DFT-PBEsol gives SnZnSe2 [I4/mcm] a unit cell volume of 340.5 Å³, a number of atoms in the cell of 16 and a volume per atom of 21.28 Å³.

DFT-PBEsol predicts that Sr2CuO2F [R-3m] has a cell volume (hexagonal axes) of 323.8 Å³ and a number of formula units Z of 3.